Calculated properties

compound & method & remark & result \\
\hline
tin gallium tungsten oxide glass (Ga/(Sn+Ga+W) = 0.31, W/(Sn+Ga+W) = 0.17) & r2SCAN+rVV10 & a learned potential made the glass & harmonic heat capacity (500 K) 0.450 J/(g K); harmonic heat capacity (600 K) 0.467 J/(g K) \\
amorphous Ti84Si9Nb7 oxide & r2SCAN+rVV10 & a learned potential made the glass & harmonic heat capacity (500 K) 0.803 J/(g K); harmonic heat capacity (600 K) 0.835 J/(g K) \\
amorphous Ge30Se42Te28 & r2SCAN+rVV10 & a learned potential made the glass & harmonic heat capacity (500 K) 0.270 J/(g K); harmonic heat capacity (600 K) 0.272 J/(g K) \\
amorphous Si57B23La20 oxide & r2SCAN+rVV10 & a learned potential made the glass & harmonic heat capacity (500 K) 0.732 J/(g K); harmonic heat capacity (600 K) 0.777 J/(g K) \\
Co-Si-B glass (15 at.% Si and 10 at.% B, balance Co) & r²SCAN & a learned potential made the glass; some cells are partly ordered & harmonic heat capacity (100 K) 0.229 J/(g K); harmonic heat capacity (150 K) 0.326 J/(g K); harmonic heat capacity (200 K) 0.383 J/(g K); harmonic heat capacity (250 K) 0.418 J/(g K); harmonic heat capacity (300 K) 0.441 J/(g K); harmonic heat capacity (400 K) 0.466 J/(g K) \\
Se-Te-Ge glass (34 at.% Te and 16 at.% Ge, balance Se) & r2SCAN+rVV10 & a learned potential made the glass & harmonic heat capacity (100 K) 0.196 J/(g K); harmonic heat capacity (150 K) 0.226 J/(g K); harmonic heat capacity (200 K) 0.241 J/(g K); harmonic heat capacity (250 K) 0.248 J/(g K); harmonic heat capacity (300 K) 0.253 J/(g K); harmonic heat capacity (400 K) 0.258 J/(g K) \\
hafnium tantalum silicon oxide glass (Ta/(Hf+Ta+Si) = 0.21, Si/(Hf+Ta+Si) = 0.13) & r2SCAN+rVV10 & a learned potential made the glass & harmonic heat capacity (100 K) 0.124 J/(g K); harmonic heat capacity (150 K) 0.183 J/(g K); harmonic heat capacity (200 K) 0.230 J/(g K); harmonic heat capacity (250 K) 0.266 J/(g K); harmonic heat capacity (300 K) 0.293 J/(g K); harmonic heat capacity (400 K) 0.329 J/(g K) \\
zirconium aluminum lanthanum oxide glass (Al/(Zr+Al+La) = 0.37, La/(Zr+Al+La) = 0.12) & r2SCAN+rVV10 & a learned potential made the glass & harmonic heat capacity (500 K) 0.597 J/(g K); harmonic heat capacity (600 K) 0.620 J/(g K) \\
titanium tungsten silicon niobium oxide glass (W/(Ti+W+Si+Nb) = 0.22, Si/(Ti+W+Si+Nb) = 0.15, Nb/(Ti+W+Si+Nb) = 0.12) & r2SCAN+rVV10 & a learned potential made the glass & harmonic heat capacity (500 K) 0.604 J/(g K); harmonic heat capacity (600 K) 0.630 J/(g K) \\
Se-As-Te glass (31 at.% As and 17 at.% Te, balance Se) & r2SCAN+rVV10 & a learned potential made the glass & harmonic heat capacity (100 K) 0.212 J/(g K); harmonic heat capacity (150 K) 0.247 J/(g K); harmonic heat capacity (200 K) 0.264 J/(g K); harmonic heat capacity (250 K) 0.273 J/(g K); harmonic heat capacity (300 K) 0.278 J/(g K); harmonic heat capacity (400 K) 0.283 J/(g K) \\
Zr-La-Ta-Cu glass (20 at.% La, 19 at.% Ta and 10 at.% Cu, balance Zr) & r²SCAN & a learned potential made the glass; the alloy has partly unmixed & harmonic heat capacity (100 K) 0.172 J/(g K); harmonic heat capacity (150 K) 0.194 J/(g K); harmonic heat capacity (200 K) 0.203 J/(g K); harmonic heat capacity (250 K) 0.208 J/(g K); harmonic heat capacity (300 K) 0.210 J/(g K); harmonic heat capacity (400 K) 0.213 J/(g K) \\
silicon sodium zirconium oxide glass (Na/(Si+Na+Zr) = 0.3, Zr/(Si+Na+Zr) = 0.16) & r2SCAN+rVV10 & a learned potential made the glass & harmonic heat capacity (100 K) 0.291 J/(g K); harmonic heat capacity (150 K) 0.430 J/(g K); harmonic heat capacity (200 K) 0.539 J/(g K); harmonic heat capacity (250 K) 0.625 J/(g K); harmonic heat capacity (300 K) 0.694 J/(g K); harmonic heat capacity (400 K) 0.795 J/(g K) \\
titanium gallium oxide glass (Ga/(Ti+Ga) = 0.48) & r2SCAN+rVV10 & a learned potential made the glass & harmonic heat capacity (100 K) 0.219 J/(g K); harmonic heat capacity (150 K) 0.346 J/(g K); harmonic heat capacity (200 K) 0.446 J/(g K); harmonic heat capacity (250 K) 0.523 J/(g K); harmonic heat capacity (300 K) 0.580 J/(g K); harmonic heat capacity (400 K) 0.655 J/(g K) \\
Co-Ta-C-Mo glass (11 at.% Ta, 6 at.% C and 5 at.% Mo, balance Co) & r²SCAN & a learned potential made the glass & harmonic heat capacity (100 K) 0.194 J/(g K); harmonic heat capacity (150 K) 0.256 J/(g K); harmonic heat capacity (200 K) 0.289 J/(g K); harmonic heat capacity (250 K) 0.307 J/(g K); harmonic heat capacity (300 K) 0.318 J/(g K); harmonic heat capacity (400 K) 0.331 J/(g K) \\
AlHfON glass (23.3 at.% Al, 18.3 at.% Hf, 32.1 at.% O and 26.3 at.% N) & r2SCAN+rVV10 & a learned potential made the glass & harmonic heat capacity (100 K) 0.129 J/(g K); harmonic heat capacity (150 K) 0.204 J/(g K); harmonic heat capacity (200 K) 0.269 J/(g K); harmonic heat capacity (250 K) 0.321 J/(g K); harmonic heat capacity (300 K) 0.361 J/(g K); harmonic heat capacity (400 K) 0.416 J/(g K) \\
amorphous Ge48Te34Se18 & r2SCAN+rVV10 & a learned potential made the glass & harmonic heat capacity (500 K) 0.266 J/(g K); harmonic heat capacity (600 K) 0.267 J/(g K) \\